Computed values

crystal  method  work of separation (WoS) [J/m2]  metal–substrate work of adhesion W<sub>a</sub> (not exceeding 2σ_metal) [J/m2]  angle of contact [deg]  interfacial distance [Å]
Cu(111)–Ta<sub>2</sub>C(01−11) interface  r2SCAN+rVV10  3.29  3.29  39.2  2.10